Calculated properties

[r2SCAN] monoclinic Li1 Na1 O3 Sn1 in C2/m: unit cell volume (24 atoms) = 265.0 Å³
[rev-vdW-DF2] BiAs2Te3 in P-3m1: volume of the conventional unit cell = 350.1 Å³, number of atoms in the cell = 12
[MACE-MPA-0 (machine-learned potential)] triclinic Bi2 In2 O3 S3 in P1: unit cell volume (Z = 1) = 205.5 Å³, volume per atom = 20.55 Å³
[r2SCAN] rhombohedral O12 Sr7 Ta2 in R32: unit cell volume (hexagonal axes) = 980.3 Å³, number of atoms in the cell = 63
[r²SCAN+rVV10] orthorhombic Ga2 O5 Se1 in Pbcm: cell volume V = 437.1 Å³, number of atoms in the cell = 32, volume per atom = 13.66 Å³
[r2SCAN] tetragonal Si7 Sn3 in I-4m2: unit cell volume = 480.4 Å³, number of formula units Z = 2, volume per atom = 24.02 Å³
[rSCAN] rock-salt MgSe in Fm-3m: volume of the unit cell (8 atoms) = 163.7 Å³
[LAK] zinc-blende BN: unit cell volume (8 atoms) = 47.71 Å³, volume per atom = 5.964 Å³
[SevenNet-l3i5+D3(BJ) (machine-learned potential)] tetragonal O2 Zr1 in P4_2/nmc: unit cell volume = 68.89 Å³, number of formula units Z = 2
[PBE] rhombohedral As1 F6 Li1 in R-3 (remark: doubtful): unit-cell volume (hexagonal axes, 24 atoms) = 307.5 Å³, volume per atom = 12.81 Å³
[r2SCAN] monoclinic Hf2 Li3 Np1 S6 in C2/m: unit cell volume (Z = 2) = 445.0 Å³
[r²SCAN+U] triclinic Fe2 O10 Se3 in P-1: unit cell volume = 420.3 Å³, number of atoms in the cell = 30